Calculated properties

Mg3Rh3Zn2B [P-62m, No. 189] by DFT-r2SCAN => wavelength (dip in reflectance) 520 nm, reflectance (dip in reflectance) 47 %
strontium thiogallate [Fddd, No. 70] by DFT-r2SCAN => distance to the next valence band 0.00 eV